HSE06 hybrid DFT predicts that NaSmSe2 (space group R-3m) (remark: 4f levels left out) has a calculated energy band gap of 2.54 eV. HSE06 hybrid DFT predicts that trigonal BaGaSiH (space group P3m1, trigonal) has a calculated energy band gap of 1.00 eV.